First-principles data

zinc-blende ZnS / PBEsol / computed band gap 2.08 eV; vs observed: band gap = 3.68 eV (zinc blende, direct, bulk)
Li6CdSe4 (P-42m) / HSEsol / computed band gap 3.01 eV
cubic ZnO (zinc(II) oxide) (F-43m, No. 216), -1.2% uniaxial strain along [110] / PBEsol / computed band gap 0.59 eV; vs observed: unstrained ZnO (zinc blende, F-43m): band gap = 3.27 eV
CaAl2Si2-type BaMg2As2 / G0W0 with spin-orbit coupling / computed band gap 1.98 eV